* tetragonal Ho2Au2In (P4/mbm): r2SCAN highest phonon energy 18 meV
* Ca2Pt4P3 (I-4m2): PBEsol + spin-orbit coupling highest phonon energy 54 meV
* orthorhombic MgPd2 (Pnma): r2SCAN highest phonon energy 36 meV
* B1 CaO, p-type transport: PBEsol on HSE06 bands + spin-orbit coupling highest phonon energy 71 meV
* cubic PtSbS (P213): PBEsol + spin-orbit coupling highest phonon energy 35 meV
* tetragonal Ti4N5 (I4/m): r2SCAN highest phonon energy 89 meV
* BaSrCuGeSi2 (Fmmm): r2SCAN highest phonon energy 48 meV
* wurtzite ZnTe (P63mc), electrons: PBEsol on HSE06 bands + spin-orbit coupling highest phonon energy 26 meV
* tetragonal Hf4GaGe (I422): r2SCAN highest phonon energy 30 meV
* tetragonal LaPdSi (I41md): r2SCAN highest phonon energy 39 meV
* tetragonal DyRu2Si2 (I4/mmm): r2SCAN highest phonon energy 50 meV
* monoclinic TaW (Cm): r2SCAN highest phonon energy 25 meV
* Zr4Sb2AsP (P-3m1): PBEsol + spin-orbit coupling highest phonon energy 48 meV
* rhombohedral Nb2Cr3Al (R-3m): r2SCAN highest phonon energy 61 meV
* hexagonal Y3Mg7Ru (P63/mmc): r2SCAN highest phonon energy 40 meV
* tetragonal HfAu (P4/nmm): PBEsol + spin-orbit coupling highest phonon energy 20 meV
* Ca2RhAgN (P4/mmm): r2SCAN highest phonon energy 100 meV
* tetragonal NdCuAl3 (I4mm): r2SCAN highest phonon energy 44 meV